Simulation summary

crystal & symmetry & functional & result \\
\hline
Ba$_4$SrS$_5$ & Immm, #71 & r2SCAN+rVV10 & highest phonon frequency 267 cm-1; highest longitudinal phonon frequency at gamma 267 cm-1; mean phonon frequency 138 cm-1; Debye temperature of the mean phonon frequency 265 K; widest phonon gap 6 cm-1; zero point energy 25.7 meV/atom \\
CsReF8 & P4/nmm & r²SCAN & highest phonon frequency 682 cm-1; mean phonon frequency 310 cm-1; Debye temperature of the mean phonon frequency 594 K; widest phonon gap 151 cm-1; zero point energy 57.6 meV/atom; isochoric specific heat at 298 K 0.419 J/(g K) \\